TiAg2Al5 (space group P4/mmm) | r2SCAN | density 5.21 g/cm³ | energy above competing phases 14 meV/atom | cohesive energy 3.78 eV/atom | states at Fermi level 0.19 per eV per atom
wurtz-stannite AgCd2GaSe4 | r2SCAN+rVV10 | formation energy -0.62 eV per atom
Zr3O3N2 (space group Cmc21) | r2SCAN (remark: signs depend on the cell's orientation) | Pockels coefficient (r13) 4.49 pm/V | Pockels coefficient (r51) 2.67 pm/V | Pockels coefficient (r33) -0.74 pm/V | Pockels coefficient (r42) 0.63 pm/V | Pockels coefficient (r23) -0.34 pm/V
KHgF3 (space group Pm-3m), hole transport | HSE06 + SOC | Seebeck coefficient at 300 K (doping 1e+18 per cm³) 675 μV/K | Seebeck coefficient at 300 K (doping 1e+19 per cm³) 477 μV/K | Seebeck coefficient at 300 K (doping 1e+20 per cm³) 278 μV/K | Seebeck coefficient at 300 K (doping 1e+21 per cm³) 87 μV/K